Calculated properties

Crystal & Space group & Functional & Result & expt. \\
\hline
CsMnCl3 & Pm-3m & HSE06 hybrid DFT & high-frequency relative permittivity 3.15; index of refraction (n) 1.78; Δn 0.000; reflectivity below the band gap 0.078; electronic polarizability 13.2 Å³ per formula unit & CsMnCl3 (I, R-3m): refractive index = 1.7241 (at 579.1 nm, along c) \\
CuIn3P2Te2 & P-4m2 & r2SCAN and r2SCAN+rVV10 & high-frequency relative permittivity 11.3; lattice contribution to the permittivity ε_latt 2.54; index of refraction (n) 3.37; Δn 0.066; reflectivity below the band gap 0.294; electronic polarizability 40.8 Å³ per formula unit & - \\
RbGaH2 & Pnma & HSE06 hybrid DFT & high-frequency relative permittivity 4.57; index of refraction (n) 2.14; Δn 0.815; reflectivity below the band gap 0.132; electronic polarizability 10.3 Å³ per formula unit & - \\
C2H9FeNO7P2 & P-1 & HSE06 hybrid DFT & high-frequency relative permittivity 2.61; index of refraction (n) 1.62; Δn 0.032; reflectivity below the band gap 0.056; electronic polarizability 16.4 Å³ per formula unit & - \\
SrMgCoF6 & P-31c & HSE06 hybrid DFT & high-frequency relative permittivity 2.03; index of refraction (n) 1.43; Δn 0.014; reflectivity below the band gap 0.031; electronic polarizability 7.70 Å³ per formula unit & - \\
AgScSeS & R3m & HSE06 hybrid DFT & high-frequency relative permittivity 7.10; index of refraction (n) 2.66; Δn 0.025; reflectivity below the band gap 0.206; electronic polarizability 14.3 Å³ per formula unit & - \\
WOBr4 & I4 & r2SCAN and r2SCAN+rVV10 & high-frequency relative permittivity 6.06; lattice contribution to the permittivity ε_latt 2.94; index of refraction (n) 2.46; Δn 0.226; reflectivity below the band gap 0.178; electronic polarizability 23.5 Å³ per formula unit & - \\
titanite-type CaSi2O5 & C2/c & r2SCAN meta-GGA & high-frequency relative permittivity 3.09; lattice contribution to the permittivity ε_latt 6.66; index of refraction (n) 1.76; Δn 0.048; reflectivity below the band gap 0.076; electronic polarizability 7.88 Å³ per formula unit & - \\